Simulation summary

Crystal & Symmetry & System & Theory & Remark & Result \\
\hline
WLa$_2$BaO$_7$ & P2$_1$/c & - & DFT (r2SCAN) & - & electron effective mass along [010] 1.4 m0; m$_e$* at 6° from c 5.7 m0; m$_e$* at 6° from the (100) plane normal 15 m0 \\
GaZnPdRh & P4mm & - & DFT-PBEsol & - & intrinsic resistivity at 300 K 9.2 μΩ·cm \\
Pd$_2$CuF$_6$ & P4$_2$/mnm & - & hybrid DFT (HSE06) & - & computed VBM–CBM gap 3.11 eV \\
Al$_4$YSr & F$\bar{4}$3m & (110) biaxial strain, ε = -0.5% & hybrid DFT (HSE06) & - & lowest optical-branch frequency at the BZ center (negative for an imaginary mode) 142.8 cm⁻¹ \\
RhV & Cmmm & - & DFT (r2SCAN) & - & maximum integrated spin magnetization within an atomic sphere 0.52 μB \\
RbCaCl3 & P4/mbm & - & vdW-DF-cx & doubtful: it includes the strain energy of another functional's geometry & formation enthalpy -2.70 eV/atom \\
inverse spinel FeNi$_2$S$_4$ & Imma & - & DFT (r2SCAN) & - & nickel 3d occupation number per atom 8.6; E$_F$-referenced center of mass of the occupied Ni 3d partial DOS -2.48 eV; iron 3d occupation number per atom 6.6; E$_F$-referenced center of mass of the occupied Fe 3d partial DOS -2.51 eV; sulfur 3p occupation number per atom 4.5; E$_F$-referenced center of mass of the occupied S 3p partial DOS -4.49 eV \\
RbCuMnTe2 & I-4m2 & +1.2% uniaxial strain along [001] & DFT (LDA) & - & magnetization M 1.00 μB/atom \\